Task: estimate the SevenNet-0 (machine-learned potential) result for VCo2Si3 [R3m].
Answer: unit cell volume (hexagonal axes) 239.1 Å³ and number of atoms in the cell 18

Q: What does optB88-vdW give for Ga2ScN3 [I-4m2]?
A: The cell volume (12 atoms) is 153.9 Å³ and the volume per atom is 12.82 Å³.

Q: What does SevenNet-0 (machine-learned potential) give for AlNbO4 [P-4m2]?
A: The unit cell volume (6 atoms) is 60.32 Å³ and the volume per atom is 10.05 Å³.

Task: estimate the PET-OMat-S (machine-learned potential) result for In3AlN4 [Cm].
Answer: cell volume 233.4 Å³ and number of atoms in the cell 16

Q: What does DFT (r2SCAN) give for SnS [P21/m]?
A: The unit cell volume is 100.6 Å³, the number of atoms in the cell is 4 and the volume per atom is 25.16 Å³.

Q: What does r²SCAN+rVV10 give for Pm3TmS6 [R-3]?
A: The unit cell volume (hexagonal axes, 60 atoms) is 1605 Å³.

Task: estimate the r²SCAN+rVV10 result for CaAg2SiSTe3 [Cm].
Answer: conventional cell volume 457.7 Å³ and number of atoms in the cell 16

Task: estimate the DFT (r2SCAN) result for Ti4Mn2Zn3C3 [C2/c].
Answer: unit cell volume (48 atoms) 616.8 Å³

Q: What does DFT (r2SCAN) give for Cd3Ga2As2Se2S [Imm2]?
A: The cell volume is 509.6 Å³ and the number of formula units Z is 2.

Q: What does PET-OMat-S (machine-learned potential) give for Cr2Ir3Rh9Pd2 [Fmm2]?
A: The unit cell volume is 894.0 Å³ and the number of atoms in the cell is 64.

Q: What does r²SCAN0 give for Li2MgCl4 [Imma]?
A: The unit-cell volume (28 atoms) is 558.6 Å³.

Task: estimate the MACE-MPA-0 (machine-learned potential) result for CaGa2 [P63/mmc].
Answer: unit-cell volume 127.1 Å³ and number of formula units Z 2

Task: estimate the DFT-PBE result for Ti2Co2SbAs [P-4m2].
Answer: unit-cell volume 95.30 Å³ and number of formula units Z 1

Task: estimate the DFT-PBEsol result for Y6NbSe12 [R-3].
Answer: unit-cell volume (hexagonal axes) 1465 Å³ and number of formula units Z 3

Q: What does DFT (r2SCAN) give for CePd2Al2 [P4/nmm]?
A: The unit-cell volume (10 atoms) is 192.7 Å³.

Task: estimate the SevenNet-0 (machine-learned potential) result for InPO4 [F-43m].
Answer: cell volume 549.8 Å³ and number of formula units Z 4

Q: What does MS-PBEl give for YRu2Sb2 [I4/mmm]?
A: The unit cell volume is 209.1 Å³ and the number of atoms in the cell is 10.

Q: What does PBEsol+U give for RbCuO [I4/mmm]?
A: The volume of the unit cell (Z = 8) is 504.9 Å³.

Q: What does r²SCAN0 give for TiSn2O4 [P42/mbc]?
A: The volume of the conventional unit cell (Z = 4) is 423.9 Å³ and the volume per atom is 15.14 Å³.

Task: estimate the DFT (r2SCAN) result for CaMg2PN [Imma].
Answer: unit-cell volume 334.0 Å³ and number of atoms in the cell 20

Task: estimate the DFT-PBEsol result for VTa2NbS8 [Pmmm].
Answer: unit-cell volume 229.1 Å³, number of atoms in the cell 12 and volume per atom 19.09 Å³

Q: What does DFT (r2SCAN) give for In2SnSiP4 [Fmm2]?
A: The unit cell volume (32 atoms) is 755.2 Å³.

Task: estimate the DFT (r2SCAN) result for Mn6CuBi6 [P-62m].
Answer: cell volume 298.9 Å³ and number of atoms in the cell 13

Q: What does Stillinger-Weber (force field) give for Cd8TeS3Se4 [R3m]?
A: The cell volume (hexagonal axes) is 1311 Å³ and the number of atoms in the cell is 48.

Q: What does PET-OMAD-S (machine-learned potential) give for epsilon-zirconium dihydride?
A: The unit-cell volume is 53.58 Å³ and the number of formula units Z is 2.

Task: estimate the DFT (r2SCAN) result for B2 ruthenium aluminide.
Answer: unit cell volume (2 atoms) 26.53 Å³

Task: estimate the DFT (r2SCAN) result for NaTi2O2(AsO4) [C2/c].
Answer: cell volume (40 atoms) 558.8 Å³

Q: What does rev-vdW-DF2 give for Nb2Pt3S2Se8 [C2/m]?
A: The unit cell volume is 627.8 Å³ and the number of formula units Z is 2.

Task: estimate the DFT-PBE result for γ-zirconium monohydride.
Answer: volume of the conventional unit cell 52.39 Å³ and number of atoms in the cell 4

Task: estimate the PET-OMAD-S (machine-learned potential) result for HgZnSeTe [P3m1].
Answer: conventional cell volume 113.3 Å³ and number of atoms in the cell 4

Q: What does vdW-DF-cx give for W2MoO9 [Cmmm]?
A: The cell volume V is 363.8 Å³, the number of formula units Z is 2 and the volume per atom is 15.16 Å³.

Task: estimate the DFT (r2SCAN) result for NbIrSi [Pnma].
Answer: conventional cell volume (12 atoms) 177.6 Å³